formula & method & remark & phonon entropy at 300 K [k_B per atom] & zero-point vibrational energy (ZPVE) [meV per atom] \\
\hline
melt-quenched amorphous SiO2-K2O-Na2O (molar ratio 71:19.4:9.7) & r²SCAN+rVV10 & a learned potential made the glass & 2.36 & 84.7 \\
amorphous Zr64Cu36 & DFT-r2SCAN & a learned potential made the glass & 4.59 & 25.8 \\
amorphous Si59Al41 oxynitride with 49% N & r²SCAN+rVV10 & a learned potential made the glass & 1.43 & 103 \\
melt-quenched amorphous As39Te31Ge30 & r²SCAN+rVV10 & a learned potential made the glass & 4.99 & 25.2 \\